DFT results

| Crystal | Symmetry | Functional | Remark | Result |
|---|---|---|---|---|
| Mg3Pb4S7 | R-3m | PET-MAD-S 1.6 (machine-learned potential) | - | isotropic shear modulus μ (Hill approximation) 35.33 GPa; Hill-averaged Young's modulus 89.48 GPa; C11 98.44 GPa; C12 39.74 GPa; C13 45.65 GPa; C33 118.5 GPa |
| HgCdCs2Sb2 | P-6m2, hexagonal | PET-MAD-S 1.6 (machine-learned potential) | - | isotropic shear modulus μ (Hill approximation) 14.80 GPa; Hill-averaged Young's modulus 36.14 GPa; C11 59.16 GPa; C12 20.11 GPa; C13 6.11 GPa; C33 28.88 GPa |
| NaHSe | P21/m, monoclinic | SevenNet-0+D3(BJ) (machine-learned potential) | - | isotropic shear modulus μ (Hill approximation) 7.28 GPa; Hill-averaged Young's modulus 19.25 GPa; polycrystalline Poisson's ratio ν (Hill average) 0.323; speed of sound (longitudinal, polycrystalline) 2.966 km/s; aggregate shear-wave velocity V_S 1.517 km/s; Debye temperature from elastic constants 193.0 K |
| Li2InGaTe4 | I-42m | MACE-MPA-0 (machine-learned potential) | - | isotropic shear modulus μ (Hill approximation) 11.73 GPa; Hill-averaged Young's modulus 30.79 GPa; C11 38.45 GPa; C12 25.15 GPa; C13 21.53 GPa; C33 34.80 GPa |
| Ti2PtNiAl2 | P-6m2 | EAM (force field) | - | isotropic shear modulus μ (Hill approximation) 21.32 GPa; Hill-averaged Young's modulus 59.72 GPa; C11 135.0 GPa; C12 93.47 GPa; C13 61.69 GPa; C33 203.5 GPa |
| HgPt2Fe | P4/mmm, tetragonal | PET-OMat-S (machine-learned potential) | - | isotropic shear modulus μ (Hill approximation) 38.92 GPa; Hill-averaged Young's modulus 107.2 GPa; C11 217.4 GPa; C12 92.66 GPa; C13 126.2 GPa; C33 189.1 GPa |
| PbTl2Br4 | C2/m, monoclinic | PET-MAD-S 1.6 (machine-learned potential) | - | isotropic shear modulus μ (Hill approximation) 7.16 GPa; Hill-averaged Young's modulus 17.99 GPa; polycrystalline Poisson's ratio ν (Hill average) 0.256; speed of sound (longitudinal, polycrystalline) 1.899 km/s; aggregate shear-wave velocity V_S 1.087 km/s; Debye temperature from elastic constants 108.3 K |
| AlCu5 | F-43m, cubic | MACE-MPA-0 (machine-learned potential) | - | isotropic shear modulus μ (Hill approximation) 41.07 GPa; Hill-averaged Young's modulus 110.1 GPa; C11 159.0 GPa; C12 92.90 GPa; C44 47.48 GPa; polycrystalline Poisson's ratio ν (Hill average) 0.340 |
| TiZrAg2Y2S8 | C2/m, monoclinic | PET-OMat-S (machine-learned potential) | - | isotropic shear modulus μ (Hill approximation) 22.17 GPa; Hill-averaged Young's modulus 59.42 GPa; max. Γ phonon freq. (computed cell) 330.6 cm-1; mixing energy relative to YAgZrS4 and YAgTiS4 in the Imma structure 3.296 meV/atom; polycrystalline Poisson's ratio ν (Hill average) 0.340; speed of sound (longitudinal, polycrystalline) 4.750 km/s |
| Fe3Co5 | I4/mmm | MEAM (force field) | doubtful: it relaxed to a cell whose proportions differ from the given one's by over 8% | isotropic shear modulus μ (Hill approximation) 81.87 GPa; Hill-averaged Young's modulus 217.7 GPa; max. Γ phonon freq. (computed cell) 332.4 cm-1; ΔE_mix vs. Fm-3m Fe and Fm-3m Co -67.52 meV/atom; polycrystalline Poisson's ratio ν (Hill average) 0.330; speed of sound (longitudinal, polycrystalline) 6.203 km/s |
| CdCu2GeS2Te2 | Fmm2, orthorhombic | PET-MAD-S 1.6+D3(BJ) (machine-learned potential) | - | isotropic shear modulus μ (Hill approximation) 21.68 GPa; Hill-averaged Young's modulus 58.25 GPa; polycrystalline Poisson's ratio ν (Hill average) 0.343; speed of sound (longitudinal, polycrystalline) 4.035 km/s; aggregate shear-wave velocity V_S 1.971 km/s; Debye temperature from elastic constants 230.2 K |
| Zn3Au2Ni | P4/mmm, tetragonal | SevenNet-0 (machine-learned potential) | doubtful: it relaxed to a cell whose proportions differ from the given one's by over 8% | isotropic shear modulus μ (Hill approximation) 6.19 GPa; Hill-averaged Young's modulus 18.25 GPa; C11 127.9 GPa; C12 116.7 GPa; C13 118.1 GPa; C33 130.5 GPa |